First-principles data

YTaO4 (P21) by MACE-MPA-0 (machine-learned potential) -> unit cell volume (Z = 2) 147.6 Å³